According to r2SCAN, Sr2Pd6As3 (space group P-62m) has an energy below which phonons contribute half of the electrical resistivity at 77 K of 10 meV.
At the PBEsol with spin–orbit coupling level, NiAs-type CuSn shows an energy below which phonons contribute half of the electrical resistivity at 77 K of 10 meV.
At the r2SCAN level, orthorhombic BaNiZn2 (space group Cmcm, orthorhombic) shows an energy below which phonons contribute half of the electrical resistivity at 77 K of 10 meV.
At the r2SCAN level, orthorhombic BaNi2Si (space group Pmmn, orthorhombic) shows an energy below which phonons contribute half of the electrical resistivity at 77 K of 11 meV.
At the r2SCAN level, Y8C3OSe4 (space group R-3m) shows an energy below which phonons contribute half of the electrical resistivity at 77 K of 17 meV.
According to PBEsol with spin–orbit coupling, tetragonal La2RhIrB2N2 (space group P-4m2, tetragonal) has an energy below which phonons contribute half of the electrical resistivity at 77 K of 15 meV.
At the r2SCAN level, tetragonal palladium silicide (space group I4/mmm, tetragonal) shows an energy below which phonons contribute half of the electrical resistivity at 77 K of 12 meV.